Zn3BeS4 [R3m] was studied in TASK, where its theoretical Eg^dir − Eg (TASK) equals 0.00 eV.
Within TASK, CuAlTeS [I2_12_12_1] is found to have a theoretical Eg^dir − Eg (TASK) of 0.00 eV.
Within TASK, AgCuAl2Te4 [I-4] is found to have a theoretical Eg^dir − Eg (TASK) of 0.00 eV.
TmGaS3 [Ama2] was studied in TASK (remark: 4f levels left out), where its theoretical Eg^dir − Eg (TASK) equals 0.00 eV.
Ca4HfN4 [P-1] was studied in TASK, where its theoretical Eg^dir − Eg (TASK) equals 0.07 eV.
Within TASK, Be2BO2(BO3) [Ima2] is found to have a theoretical Eg^dir − Eg (TASK) of 0.22 eV.
wolframite-type scandium tantalate [P2/c] was studied in TASK, where its theoretical Eg^dir − Eg (TASK) equals 0.00 eV.